r²SCAN run on GdTi3Te6 (R-3) finished: magnetic moment per formula unit = 6.0 μB
PBEsol run on intermetallic BaZr6Pb (Cmcm, #63) finished: magnetic moment per formula unit = 0.00 μB
r²SCAN run on intermetallic FeNi6Pt (P-6m2, #187) finished: total spin moment = 8.03 μB/formula unit
PBEsol run on yttrium titanium oxide (YTiO3) (P63/mmc, #194) finished: total spin moment = 0.21 μB per formula unit
r2SCAN+rVV10 run on GeAsTe (P-3m1) finished: magnetic moment per formula unit = 0.00 μB
PBEsol run on manganese silver tin selenide (Mn2AgSnSe4) (I-42m, #121) finished: magnetic moment = 0.00 μB per formula unit
BEEF-vdW run on strontium rhodium fluoride (SrRhF6) (R-3m, #166) finished: magnetic moment = 1.00 μB/formula unit
r²SCAN run on intermetallic Mg2ZrPt3 (P4/mmm, #123) finished: total magnetic moment per formula unit = 0.00 μB
r²SCAN run on palladium gold antimonide (Pd12Au3Sb) (Im-3m, #229) finished: net moment = 0.00 μB/formula unit
r2SCAN+rVV10 run on Cr2Ge3O12 (P21/c, #14) finished: net moment per formula unit = 0.00 μB
r2SCAN+U+rVV10 run on nickel cobalt tin oxide (NiCo2SnO6) (P-1, #2) (remark: the magnetic order is undecided) finished: net moment per formula unit = 0.5 μB
r²SCAN run on titanium tantalum boride (TiTa4B10) (P6/mmm, #191) finished: net magnetic moment = 0.00 μB/formula unit